r²SCAN predicts that tetragonal NbGeSb in P4/nmm, no. 129 has an interband ε2 (3 eV) of 28 and an interband ε2 (5 eV) of 20.

r²SCAN predicts that tetragonal Ti10RhSb5 in I422, no. 97 has an interband ε2 (0.5 eV) of 79, an interband ε2 (0.75 eV) of 61, an interband ε2 (1 eV) of 41, an interband ε2 (1.25 eV) of 33, an interband ε2 (1.5 eV) of 22 and an interband ε2 (2 eV) of 13.

r²SCAN gives La2Sn in Pnma an interband ε2 (0.5 eV) of 61, an interband ε2 (0.75 eV) of 42, an interband ε2 (1 eV) of 30, an interband ε2 (1.25 eV) of 24, an interband ε2 (1.5 eV) of 27 and an interband ε2 (2 eV) of 20.

r²SCAN gives tetragonal RhIr6Pt in P4/mmm, no. 123 an interband ε2 (3 eV) of 16 and an interband ε2 (5 eV) of 5.2.

r²SCAN gives tetragonal Sc3Pd2In in P4/mmm, no. 123 an interband ε2 (0.5 eV) of 30, an interband ε2 (0.75 eV) of 30, an interband ε2 (1 eV) of 17, an interband ε2 (1.25 eV) of 15, an interband ε2 (1.5 eV) of 13 and an interband ε2 (2 eV) of 12.

r²SCAN+U predicts that FeRu3O6 in Cmmm has an interband ε2 (0.5 eV) of 19, an interband ε2 (0.75 eV) of 22, an interband ε2 (1 eV) of 16, an interband ε2 (1.25 eV) of 13, an interband ε2 (1.5 eV) of 12 and an interband ε2 (2 eV) of 4.6.

r²SCAN predicts that tetragonal In14SnBi in P4/mmm, no. 123 has an interband ε2 (3 eV) of 5.7 and an interband ε2 (5 eV) of 1.2.

r²SCAN predicts that orthorhombic La3NiAu3 in Imm2, no. 44 has an interband ε2 (3 eV) of 7.8 and an interband ε2 (5 eV) of 5.9.

r²SCAN gives cubic Au3Sb in Pm-3m, no. 221 an interband ε2 (0.5 eV) of 49, an interband ε2 (0.75 eV) of 22, an interband ε2 (1 eV) of 20, an interband ε2 (1.25 eV) of 26, an interband ε2 (1.5 eV) of 30 and an interband ε2 (2 eV) of 23.

r²SCAN predicts that Sc2MgTi in P4/mmm has an interband ε2 (3 eV) of 10 and an interband ε2 (5 eV) of 4.2.

r²SCAN gives tetragonal AcAg4Cd2 in I4/mmm, no. 139 an interband ε2 (3 eV) of 11 and an interband ε2 (5 eV) of 3.9.

r²SCAN predicts that orthorhombic SrMgAg in Pnma, no. 62 has an interband ε2 (0.5 eV) of 83, an interband ε2 (0.75 eV) of 56, an interband ε2 (1 eV) of 31, an interband ε2 (1.25 eV) of 26, an interband ε2 (1.5 eV) of 23 and an interband ε2 (2 eV) of 10.

r²SCAN gives orthorhombic scandium monogermanide (ScGe) in Cmcm, no. 63 an interband ε2 (3 eV) of 15 and an interband ε2 (5 eV) of 12.

r²SCAN predicts that CaAu4Ge in Pmma has an interband ε2 (0.5 eV) of 74, an interband ε2 (0.75 eV) of 53, an interband ε2 (1 eV) of 40, an interband ε2 (1.25 eV) of 25, an interband ε2 (1.5 eV) of 21 and an interband ε2 (2 eV) of 18.

r²SCAN gives Ta2Nb3Mo3 in Immm an interband ε2 (0.5 eV) of 112, an interband ε2 (0.75 eV) of 49, an interband ε2 (1 eV) of 29, an interband ε2 (1.25 eV) of 26, an interband ε2 (1.5 eV) of 28 and an interband ε2 (2 eV) of 25.

r²SCAN+rVV10 gives TlCuTe in P-6m2 an interband ε2 (3 eV) of 23 and an interband ε2 (5 eV) of 9.2.